Computed values

Calculations on YTi6Cl16 [Pnnm] with r2SCAN+rVV10 (remark: the magnetic order is undecided) yield a largest atomic moment of 0.74 μB, a magnetisation of 0.02 T and a size of the spin polarisation at Fermi level of 100 %.

With r2SCAN, we obtain for GdFe2Co4Si2 [P4/mmm] a largest atomic moment of 7.15 μB, a magnetisation of 0.40 T, a size of the spin polarisation at Fermi level of 7 % and a lead of parallel spins over the best other order of -13 meV per magnetic atom.

Calculations on La2YCrO6 [P2_1/c] with r2SCAN+U yield a largest atomic moment of 2.44 μB, a magnetisation of 0.00 T and a lead of parallel spins over the best other order of -2 meV per magnetic atom.

Calculations on KCoF4 [R3m] with HSE06 yield a largest atomic moment of 3.19 μB, a magnetisation of 0.00 T and a lead of parallel spins over the best other order of -45 meV per magnetic atom.

Calculations on Gd2Fe2Br [P6_3/mmc] with r2SCAN+rVV10 (remark: the magnetic order is undecided) yield a largest atomic moment of 7.28 μB, a magnetisation of 1.32 T, a size of the spin polarisation at Fermi level of 28 % and a lead of parallel spins over the best other order of -132 meV per magnetic atom.

Calculations on Na2WCl6 [P21/c] with r2SCAN+U yield a largest atomic moment of 1.27 μB, a magnetisation of 0.00 T and a lead of parallel spins over the best other order of -1 meV per magnetic atom.

With PBE, we obtain for Gd2MoO4N [C2/m] a largest atomic moment of 6.79 μB, a magnetisation of 0.00 T and a lead of parallel spins over the best other order of -6.4 meV per magnetic atom.

Calculations on FeTiF7 [I4_122] with r2SCAN+U yield a largest atomic moment of 4.09 μB, a magnetisation of 0.00 T and a lead of parallel spins over the best other order of -37 meV per magnetic atom.

With r2SCAN, we obtain for KCa2Sb2 [I4/mmm] a largest atomic moment of 0.13 μB, a magnetisation of 0.00 T and a lead of parallel spins over the best other order of -12 meV per magnetic atom.

Calculations on V3GaN [I4mm] with r2SCAN yield a largest atomic moment of 0.57 μB, a magnetisation of 0.00 T, a size of the spin polarisation at Fermi level of 0.0 % and a lead of parallel spins over the best other order of -16.8 meV per magnetic atom.

With r2SCAN, we obtain for Li8GdCu [P4mm] a largest atomic moment of 7.31 μB, a magnetisation of 0.02 T and a size of the spin polarisation at Fermi level of 5 %.

Calculations on SrFe3O6 [C2/m] with r2SCAN yield a largest atomic moment of 3.81 μB and a lead of parallel spins over the best other order of -55 meV per magnetic atom.